Task: estimate the r²SCAN result for intermetallic Ba₃Sr₂Mg₃ (#71) (remark: metallic, and in good metals electrons carry most of the heat).
Answer: B/G ratio 1.46, longitudinal elastic wave velocity (vl) 3.06 km/s, transverse elastic wave velocity vt 1.83 km/s, mean sound speed 2.03 km/s, Debye temperature TD 168 K and minimum lattice thermal conductivity 0.29 W m⁻¹ K⁻¹

Task: estimate the r²SCAN result for Pd₆P (palladium phosphide) (#14) (remark: metallic, and in good metals electrons carry most of the heat).
Answer: B/G ratio 5.37, longitudinal elastic wave velocity (vl) 4.41 km/s, transverse elastic wave velocity vt 1.70 km/s, mean sound speed 1.93 km/s, Debye temperature TD 233 K and minimum lattice thermal conductivity 0.71 W m⁻¹ K⁻¹

Q: What does r2SCAN+rVV10 give for Sr₅OSe₄ (#79)?
A: The B/G ratio is 1.51, the longitudinal elastic wave velocity (vl) is 4.40 km/s, the transverse elastic wave velocity vt is 2.61 km/s, the mean sound speed is 2.89 km/s, the Debye temperature TD is 283 K and the minimum lattice thermal conductivity is 0.58 W m⁻¹ K⁻¹.

Q: What does r²SCAN give for SrPtSi2 (Cmcm) (remark: metallic, and in good metals electrons carry most of the heat)?
A: The B/G ratio is 2.06, the longitudinal elastic wave velocity (vl) is 4.81 km/s, the transverse elastic wave velocity vt is 2.61 km/s, the mean sound speed is 2.91 km/s, the Debye temperature TD is 320 K and the minimum lattice thermal conductivity is 0.76 W m⁻¹ K⁻¹.